{"compound": "tetragonal VMnRu2", "space_group": "P4/mmm, no. 123", "method": "DFT (r2SCAN)", "Mn quadrupolar coupling constant C_Q (absolute value) [MHz]": 9.79, "highest-frequency Mn NQR line [MHz]": 2.91, "ruthenium electric field gradient (V_zz) [×10²¹ V/m²]": -2.31, "EFG asymmetry parameter η at the Ru site": 0.42, "Ru quadrupolar coupling constant C_Q (absolute value) [MHz]": 25.7, "highest-frequency Ru NQR line [MHz]": 7.46}